Computed values

monoclinic ordered AgBr0.5I0.5 (C2/m) / GFN1-xTB (tight binding) / unit-cell volume 649.4 Å³ / number of atoms in the cell 24 / volume per atom 27.06 Å³
cubic Cs2AgCeBr6 (Fm-3m) / r2SCAN / cell volume (Z = 4) 1506 Å³ / volume per atom 37.65 Å³
monoclinic MgSn5Te6 (C2/m) / PET-OMat-S (machine-learned potential) / unit cell volume (24 atoms) 767.4 Å³
triclinic LiLa3Mg2Ag3As6 (P1) / r2SCAN / unit cell volume (15 atoms) 354.1 Å³
tetragonal MgAg2GeO4 (I-4) / PBEsol / cell volume (16 atoms) 217.7 Å³
monoclinic Na5RhO4 (C2/m) / r2SCAN / cell volume V (20 atoms) 284.0 Å³
C15 LaRh2 (Fd-3m) / PBEsol / conventional cell volume (Z = 8) 435.1 Å³
rhombohedral K3Be2Cl8 (R-3m) / r2SCAN+rVV10 / volume of the unit cell (hexagonal axes) 959.0 Å³ / number of formula units Z 3
rhombohedral ordered Mg0.4Zn0.6S0.8Se0.2 (R3m) / rev-vdW-DF2 / unit cell volume (hexagonal axes, 30 atoms) 660.2 Å³
cubic Ir2AgSn (Fm-3m) / r2SCAN / unit-cell volume (Z = 4) 258.1 Å³
Cd3ZnS4 (R3m) / r2SCAN / cell volume V (hexagonal axes, 24 atoms) 573.1 Å³
monoclinic Nb2S5 (C2/m) / MACE-MPA-0 (machine-learned potential) / volume of the unit cell 2731 Å³ / number of atoms in the cell 112
orthorhombic osmium tetrachloride (Cmmm) / rev-vdW-DF2 / conventional cell volume 231.6 Å³ / number of formula units Z 2
GeNbCSn (R3m) / LDA / cell volume (hexagonal axes) 223.5 Å³ / number of atoms in the cell 12
orthorhombic BiCuHfS4 (Imma) / PBEsol / volume of the conventional unit cell (Z = 4) 600.0 Å³
orthorhombic thallium tetrachloroaluminate (Pnma) / r2SCAN+rVV10 / unit-cell volume (Z = 4) 675.1 Å³
FeCoS2 (R-3m) / PBEsol / unit cell volume (hexagonal axes) 155.2 Å³ / number of atoms in the cell 12
HfZr3O8 (P2/m) / PET-OMat-S (machine-learned potential) / unit cell volume (12 atoms) 155.8 Å³
rhombohedral HfW2C2 (R-3m) / PBEsol / volume of the conventional unit cell (hexagonal axes) 182.2 Å³ / number of formula units Z 3 / volume per atom 12.15 Å³
Ti2W (Cmcm) / HSEsol+SOC / unit cell volume 192.6 Å³ / number of atoms in the cell 12 / volume per atom 16.05 Å³
orthorhombic Cr3Ni5 (Cmmm) / optPBE-vdW (remark: doubtful) / cell volume V 182.2 Å³ / number of formula units Z 2
cubic krypton (Fm-3m) / LDA / cell volume V 151.4 Å³ / number of atoms in the cell 4 / volume per atom 37.84 Å³
tetragonal ordered Fe2CoSi0.5Ge0.5 (P-4m2) / PBEsol / unit cell volume 87.01 Å³ / number of atoms in the cell 8 / volume per atom 10.88 Å³
beta-cristobalite silica (I-42d) / PBEsol / cell volume V 184.0 Å³ / number of atoms in the cell 12 / volume per atom 15.33 Å³
monoclinic indium(III) oxide (C2/m) / PBEsol / unit cell volume 264.5 Å³ / number of atoms in the cell 20
orthorhombic lithium permanganate (Cmcm) / r2SCAN / volume of the conventional unit cell (24 atoms) 285.1 Å³ / volume per atom 11.88 Å³
rhombohedral ZrNb4 (R-3m) / PET-OMAD-S (machine-learned potential) / conventional cell volume (hexagonal axes) 273.6 Å³ / number of atoms in the cell 15
rhombohedral Na2LiAg3C6 (R32) / r2SCAN / unit-cell volume (hexagonal axes, 36 atoms) 710.1 Å³
orthorhombic Si2Te (Cmcm) / rev-vdW-DF2 / unit-cell volume (Z = 4) 309.5 Å³
orthorhombic diphosphorus trisulfide (Pnma) / HSE06+D3 / unit-cell volume 379.0 Å³ / number of atoms in the cell 20
Ag3AlGe2 (P-4m2) / r2SCAN / cell volume V 116.2 Å³ / number of atoms in the cell 6
tetragonal calcium titanate (I4/mcm) / rigid-ion Morse (force field) / unit cell volume (20 atoms) 225.7 Å³